{"formula": "ZrPd2", "sg": "#139", "xc": "DFT-r2SCAN", "formation energy [eV/atom]": -0.80}
{"formula": "TlSb3S5", "sg": "#14", "xc": "r2SCAN+rVV10", "formation energy [eV/atom]": -0.36}
{"formula": "CsIn2ClBr2", "sg": "#139", "xc": "DFT-HSE06", "formation energy [eV/atom]": -1.18}
{"formula": "Ba2PbInO6", "sg": "C2/m", "xc": "r2SCAN+rVV10", "formation energy [eV/atom]": -2.04}
{"formula": "Hf2Pt3Zn2", "sg": "#12", "xc": "DFT-r2SCAN", "formation energy [eV/atom]": -0.88}
{"formula": "CaI2", "sg": "#164", "xc": "optB86b-vdW", "formation energy [eV/atom]": -1.67, "measured": "formation enthalpy = -535.9 kJ/mol (298 K)"}
{"formula": "TaSiN3", "sg": "#31", "xc": "DFT-r2SCAN", "formation energy [eV/atom]": -1.20}
{"formula": "W6NiGa", "sg": "#200", "xc": "DFT-r2SCAN", "formation energy [eV/atom]": 0.11}
{"formula": "Ca2VWO6", "sg": "#14", "xc": "r2SCAN+U", "formation energy [eV/atom]": -2.85}
{"formula": "Al4Se4TeS", "sg": "Pmm2", "xc": "DFT-PBEsol", "formation energy [eV/atom]": -0.76}
{"formula": "MgCd2Sc6Pb3", "sg": "#12", "xc": "r2SCAN+SOC", "formation energy [eV/atom]": -0.39}
{"formula": "Zr4CO3", "sg": "Pm-3m", "xc": "DFT-HSE06", "formation energy [eV/atom]": -2.07}
{"formula": "BaSrCdB2O6", "sg": "Cm", "xc": "r2SCAN+D3(BJ)", "formation energy [eV/atom]": -2.73}
{"formula": "RuIr3", "sg": "I4/mmm", "xc": "DFT-r2SCAN", "formation energy [eV/atom]": -0.04}
{"formula": "MgO", "sg": "Fm-3m", "xc": "r2SCAN+rVV10", "formation energy [eV/atom]": -3.03, "measured": "formation enthalpy = -143.84 kcal/mol, or -3.1188 eV/atom (fcc, 298 K)"}
{"formula": "TiRh3Ga2", "sg": "#65", "xc": "DFT-r2SCAN", "formation energy [eV/atom]": -0.83}